We ran r²SCAN+rVV10 on CaInTe$_{2}$ (P4/mmm, No. 123) (remark: metallic, and in good metals electrons carry most of the heat) and found that its bulk over shear modulus is 2.19, its longitudinal sound speed is 3.61 km/s, its transverse sound speed is 1.93 km/s, its mean sound speed is 2.15 km/s, its Debye temperature is 204 K and its minimum lattice thermal conductivity is 0.42 W/(m K).
When YScCr$_{2}$Si$_{2}$C (Cm, No. 8) is calculated with r2SCAN (remark: metallic, and in good metals electrons carry most of the heat), the bulk over shear modulus is 1.40, the longitudinal sound speed is 6.78 km/s, the transverse sound speed is 4.10 km/s, the mean sound speed is 4.54 km/s, the Debye temperature is 539 K and the minimum lattice thermal conductivity is 1.3 W/(m K).
When TiNiAuAl (F-43m, No. 216) is calculated with r2SCAN (remark: metallic, and in good metals electrons carry most of the heat), the bulk over shear modulus is 5.87, the longitudinal sound speed is 4.64 km/s, the transverse sound speed is 1.73 km/s, the mean sound speed is 1.96 km/s, the Debye temperature is 239 K and the minimum lattice thermal conductivity is 0.76 W/(m K).
We ran r2SCAN on MgIn$_{2}$F$_{8}$ (C2/m, No. 12) and found that its bulk over shear modulus is 1.91, its longitudinal sound speed is 5.29 km/s, its transverse sound speed is 2.94 km/s, its mean sound speed is 3.27 km/s, its Debye temperature is 421 K and its minimum lattice thermal conductivity is 1.2 W/(m K).
When Fe$_{2}$GaO$_{4}$ (C2/c, No. 15) is calculated with r²SCAN+U, the bulk over shear modulus is 2.61, the longitudinal sound speed is 7.36 km/s, the transverse sound speed is 3.71 km/s, the mean sound speed is 4.16 km/s, the Debye temperature is 563 K and the minimum lattice thermal conductivity is 1.7 W/(m K).
When PbCuVO4(OH) (Pnma) is calculated with r2SCAN, the bulk over shear modulus is 2.41, the longitudinal sound speed is 4.50 km/s, the transverse sound speed is 2.33 km/s, the mean sound speed is 2.60 km/s, the Debye temperature is 339 K and the minimum lattice thermal conductivity is 0.97 W/(m K).
When In$_{2}$AsSe (R-3m, No. 166) is calculated with r2SCAN (remark: metallic, and in good metals electrons carry most of the heat), the bulk over shear modulus is 1.87, the longitudinal sound speed is 4.14 km/s, the transverse sound speed is 2.31 km/s, the mean sound speed is 2.57 km/s, the Debye temperature is 267 K and the minimum lattice thermal conductivity is 0.59 W/(m K).
We ran r²SCAN+rVV10 on AgCd$_{2}$GaSe$_{4}$ (I-42m, No. 121) and found that its bulk over shear modulus is 3.64, its longitudinal sound speed is 3.71 km/s, its transverse sound speed is 1.67 km/s, its mean sound speed is 1.88 km/s, its Debye temperature is 188 K and its minimum lattice thermal conductivity is 0.44 W/(m K).
We ran r2SCAN on Ba$_{8}$RhPdPt$_{2}$ (Cmmm, No. 65) (remark: metallic, and in good metals electrons carry most of the heat) and found that its bulk over shear modulus is 2.21, its longitudinal sound speed is 2.65 km/s, its transverse sound speed is 1.41 km/s, its mean sound speed is 1.57 km/s, its Debye temperature is 133 K and its minimum lattice thermal conductivity is 0.25 W/(m K).
We ran r2SCAN on MnRh$_{5}$Ir$_{2}$ (I4/mmm, No. 139) (remark: metallic, and in good metals electrons carry most of the heat) and found that its bulk over shear modulus is 1.69, its longitudinal sound speed is 5.74 km/s, its transverse sound speed is 3.30 km/s, its mean sound speed is 3.67 km/s, its Debye temperature is 454 K and its minimum lattice thermal conductivity is 1.2 W/(m K).
We ran r2SCAN on MgAl$_{3}$Ge$_{3}$ (R-3, No. 148) (remark: metallic, and in good metals electrons carry most of the heat) and found that its bulk over shear modulus is 1.99, its longitudinal sound speed is 4.94 km/s, its transverse sound speed is 2.71 km/s, its mean sound speed is 3.02 km/s, its Debye temperature is 327 K and its minimum lattice thermal conductivity is 0.76 W/(m K).
We ran r2SCAN on Li$_{6}$TlIrO$_{6}$ (R-3m, No. 166) and found that its bulk over shear modulus is 1.91, its longitudinal sound speed is 5.25 km/s, its transverse sound speed is 2.92 km/s, its mean sound speed is 3.25 km/s, its Debye temperature is 450 K and its minimum lattice thermal conductivity is 1.3 W/(m K).
We ran r2SCAN on Y$_{8}$GeSe$_{4}$S$_{3}$ (R-3m, No. 166) (remark: metallic, and in good metals electrons carry most of the heat) and found that its bulk over shear modulus is 1.65, its longitudinal sound speed is 5.34 km/s, its transverse sound speed is 3.09 km/s, its mean sound speed is 3.43 km/s, its Debye temperature is 358 K and its minimum lattice thermal conductivity is 0.79 W/(m K).
We ran r2SCAN on ScTaP$_{2}$ (R3m, No. 160) (remark: metallic, and in good metals electrons carry most of the heat) and found that its bulk over shear modulus is 1.59, its longitudinal sound speed is 6.22 km/s, its transverse sound speed is 3.63 km/s, its mean sound speed is 4.03 km/s, its Debye temperature is 466 K and its minimum lattice thermal conductivity is 1.1 W/(m K).
We ran r2SCAN on Ca$_{2}$SiS$_{4}$ (P2$_{1}$, No. 4) and found that its bulk over shear modulus is 1.72, its longitudinal sound speed is 5.53 km/s, its transverse sound speed is 3.17 km/s, its mean sound speed is 3.52 km/s, its Debye temperature is 372 K and its minimum lattice thermal conductivity is 0.83 W/(m K).
When MnGaAlSe$_{4}$ (I-4, No. 82) is calculated with r²SCAN+rVV10, the bulk over shear modulus is 1.91, the longitudinal sound speed is 3.97 km/s, the transverse sound speed is 2.21 km/s, the mean sound speed is 2.46 km/s, the Debye temperature is 251 K and the minimum lattice thermal conductivity is 0.55 W/(m K).
We ran r2SCAN on Ba$_{3}$Mg (P4/mmm, No. 123) (remark: metallic, and in good metals electrons carry most of the heat) and found that its bulk over shear modulus is 1.45, its longitudinal sound speed is 2.50 km/s, its transverse sound speed is 1.50 km/s, its mean sound speed is 1.66 km/s, its Debye temperature is 129 K and its minimum lattice thermal conductivity is 0.21 W/(m K).
We ran r2SCAN on Sr2NiIn2 (C2/m) (remark: metallic, and in good metals electrons carry most of the heat) and found that its bulk over shear modulus is 2.23, its longitudinal sound speed is 3.38 km/s, its transverse sound speed is 1.79 km/s, its mean sound speed is 2.00 km/s, its Debye temperature is 194 K and its minimum lattice thermal conductivity is 0.41 W/(m K).
When Ca3Au4P2 (C2/m) is calculated with r2SCAN (remark: metallic, and in good metals electrons carry most of the heat), the bulk over shear modulus is 2.23, the longitudinal sound speed is 3.79 km/s, the transverse sound speed is 2.01 km/s, the mean sound speed is 2.24 km/s, the Debye temperature is 241 K and the minimum lattice thermal conductivity is 0.56 W/(m K).
We ran r2SCAN on ordered Ta$_{0.6875}$Nb$_{0.3125}$ (Pm, No. 6) (remark: metallic, and in good metals electrons carry most of the heat) and found that its bulk over shear modulus is 3.52, its longitudinal sound speed is 4.36 km/s, its transverse sound speed is 1.98 km/s, its mean sound speed is 2.23 km/s, its Debye temperature is 253 K and its minimum lattice thermal conductivity is 0.67 W/(m K).
When half-Heusler TiCoAs is calculated with r2SCAN, the bulk over shear modulus is 1.77, the longitudinal sound speed is 6.66 km/s, the transverse sound speed is 3.78 km/s, the mean sound speed is 4.20 km/s, the Debye temperature is 515 K and the minimum lattice thermal conductivity is 1.3 W/(m K).
We ran r2SCAN on PdInF$_{6}$ (P-1, No. 2) and found that its bulk over shear modulus is 1.47, its longitudinal sound speed is 3.53 km/s, its transverse sound speed is 2.11 km/s, its mean sound speed is 2.34 km/s, its Debye temperature is 292 K and its minimum lattice thermal conductivity is 0.76 W/(m K).
When HfZr5In3 (P63/mcm) is calculated with r2SCAN (remark: metallic, and in good metals electrons carry most of the heat), the bulk over shear modulus is 2.05, the longitudinal sound speed is 4.63 km/s, the transverse sound speed is 2.52 km/s, the mean sound speed is 2.81 km/s, the Debye temperature is 297 K and the minimum lattice thermal conductivity is 0.68 W/(m K).
We ran r²SCAN+rVV10 on Cs$_{2}$GeTe$_{4}$ (Pnma, No. 62) and found that its bulk over shear modulus is 1.62, its longitudinal sound speed is 2.46 km/s, its transverse sound speed is 1.43 km/s, its mean sound speed is 1.59 km/s, its Debye temperature is 139 K and its minimum lattice thermal conductivity is 0.26 W/(m K).